rubidium mercury iodide RbHg2I (#63) by r2SCAN+rVV10 shifted to the HSE06 gap → calculated absorption onset energy minus bandgap 0.65 eV, absorption threshold for vertical transitions at α = 10 μm⁻¹ 2.10 eV, direct optical absorption coefficient α at λ = 589 nm 11 per μm, ideal solar cell efficiency for a 0.5 μm thick absorber with direct absorption only 13.4 %
SmCuW2O8 (P-1) by r2SCAN shifted to the HSE06 gap (remark: 4f levels left out) → calculated absorption onset energy minus bandgap 0.11 eV, absorption threshold for vertical transitions at α = 10 μm⁻¹ 2.80 eV, direct optical absorption coefficient α at λ = 589 nm 0.00 per μm, ideal solar cell efficiency for a 0.5 μm thick absorber with direct absorption only 8.3 %
Sn2SeCl2 (#166) by r2SCAN+rVV10 shifted to the HSE06 gap → calculated absorption onset energy minus bandgap 0.49 eV, absorption threshold for vertical transitions at α = 10 μm⁻¹ 2.61 eV, direct optical absorption coefficient α at λ = 589 nm 1.3 per μm, ideal solar cell efficiency for a 0.5 μm thick absorber with direct absorption only 20.9 %
RhSbS (#29) by r2SCAN shifted to the HSE06 gap → calculated absorption onset energy minus bandgap 0.33 eV, absorption threshold for vertical transitions at α = 10 μm⁻¹ 2.00 eV, direct optical absorption coefficient α at λ = 589 nm 16 per μm, ideal solar cell efficiency for a 0.5 μm thick absorber with direct absorption only 20.5 %
manganese titanium tantalum oxide MnTiTaO6 (#102) by r2SCAN+U shifted to the HSE06 gap → calculated absorption onset energy minus bandgap 0.09 eV, absorption threshold for vertical transitions at α = 10 μm⁻¹ 3.92 eV, direct optical absorption coefficient α at λ = 589 nm 0.00 per μm, ideal solar cell efficiency for a 0.5 μm thick absorber with direct absorption only 5.0 %
BaCd2O3 (Pmmn) by r2SCAN shifted to the HSE06 gap → calculated absorption onset energy minus bandgap 0.81 eV, absorption threshold for vertical transitions at α = 10 μm⁻¹ 3.66 eV, direct optical absorption coefficient α at λ = 589 nm 0.00 per μm, ideal solar cell efficiency for a 0.5 μm thick absorber with direct absorption only 7.3 %
CuNbP2O8 (#11) by r2SCAN shifted to the HSE06 gap → calculated absorption onset energy minus bandgap 0.12 eV, absorption threshold for vertical transitions at α = 10 μm⁻¹ 1.34 eV, direct optical absorption coefficient α at λ = 589 nm 22 per μm, ideal solar cell efficiency for a 0.5 μm thick absorber with direct absorption only 27.9 %
strontium ruthenium oxide SrRuO4 (#88) by r2SCAN shifted to the HSE06 gap → calculated absorption onset energy minus bandgap 0.28 eV, absorption threshold for vertical transitions at α = 10 μm⁻¹ 2.69 eV, direct optical absorption coefficient α at λ = 589 nm 0.00 per μm, ideal solar cell efficiency for a 0.5 μm thick absorber with direct absorption only 12.1 %
rubidium copper plutonium oxide Rb2CuPu3O12 (#2) by r2SCAN shifted to the HSE06 gap → calculated absorption onset energy minus bandgap 0.12 eV, absorption threshold for vertical transitions at α = 10 μm⁻¹ 2.52 eV, direct optical absorption coefficient α at λ = 589 nm 0.00 per μm, ideal solar cell efficiency for a 0.5 μm thick absorber with direct absorption only 12.2 %
PbCsI2Br (#140) by r2SCAN+rVV10 shifted to the HSE06 gap → calculated absorption onset energy minus bandgap 0.04 eV, absorption threshold for vertical transitions at α = 10 μm⁻¹ 2.84 eV, direct optical absorption coefficient α at λ = 589 nm 0.00 per μm, ideal solar cell efficiency for a 0.5 μm thick absorber with direct absorption only 18.1 %
double perovskite UMnSr2O6 by r2SCAN+U shifted to the HSE06 gap → calculated absorption onset energy minus bandgap 0.72 eV, absorption threshold for vertical transitions at α = 10 μm⁻¹ 3.23 eV, direct optical absorption coefficient α at λ = 589 nm 0.00 per μm, ideal solar cell efficiency for a 0.5 μm thick absorber with direct absorption only 4.4 %
sodium lanthanum uranium telluride Na3La2UTe6 (#12) by r2SCAN+rVV10 shifted to the HSE06 gap → calculated absorption onset energy minus bandgap 0.06 eV, absorption threshold for vertical transitions at α = 10 μm⁻¹ 3.33 eV, direct optical absorption coefficient α at λ = 589 nm 7.2 per μm, ideal solar cell efficiency for a 0.5 μm thick absorber with direct absorption only 30.5 %